Simulation summary

| formula | symmetry | method | result |
|---|---|---|---|
| Cd5HgS6 | P3m1 | PET-OMat-S (machine-learned potential) | unit cell volume 315.8 Å³; number of formula units Z 1; volume per atom 26.31 Å³ |
| Pr4TmPb3Ge | Cmc21 | r2SCAN meta-GGA | unit cell volume (36 atoms) 1114 Å³ |
| hexagonal TiMoP₂ | P6₃/mmc, #194 | r2SCAN meta-GGA | unit cell volume (8 atoms) 118.1 Å³ |
| Ti2V5C4N3 | R-3m | r2SCAN meta-GGA | unit cell volume (hexagonal axes, Z = 3) 380.1 Å³ |
| tetragonal Y₂NiIr₃Ga₄ | P4̄m2, #115 | r2SCAN meta-GGA | unit cell volume (Z = 1) 174.5 Å³ |
| MnNbSbO6 | Cmmm | r²SCAN+U | unit cell volume (36 atoms) 423.7 Å³ |
| orthorhombic Pd₂RhS₂ | Ibam, #72 | r2SCAN meta-GGA | unit cell volume (Z = 4) 309.8 Å³; volume per atom 15.49 Å³ |
| Mg6NPBi2 | Fm-3m | HSE06 hybrid DFT | unit cell volume (Z = 4) 794.8 Å³ |
| tetragonal NbO₂ | I4₁/amd, #141 | DFT-LDA | unit cell volume (12 atoms) 136.7 Å³; volume per atom 11.40 Å³ |
| monoclinic V₄Ni | C2/m, #12 | HSE06 hybrid DFT | unit cell volume 124.3 Å³; number of formula units Z 2; volume per atom 12.43 Å³ |
| orthorhombic Au₈In₂Al | Immm, #71 | r2SCAN meta-GGA | unit cell volume 408.8 Å³; number of formula units Z 2 |
| β-SrSi₂ | I4₁/amd, #141 | RPBE | unit cell volume (Z = 4) 285.8 Å³ |
| monoclinic Rb₄SbAsSn₂H₂ | Pm, #6 | HSE06 hybrid DFT | unit cell volume 338.4 Å³; number of atoms in the cell 10 |
| Ag2F | P-3m1 | r²SCAN+rVV10 | unit cell volume 43.62 Å³; number of atoms in the cell 3; volume per atom 14.54 Å³ |
| rhombohedral Mn₂AlCr₃S₈ | R3̄m, #166 | r2SCAN meta-GGA | unit cell volume (hexagonal axes) 775.7 Å³; number of formula units Z 3; volume per atom 18.47 Å³ |
| tetragonal Hf₄GaGe | P4/mcc, #124 | r2SCAN meta-GGA | unit cell volume 232.7 Å³; number of atoms in the cell 12 |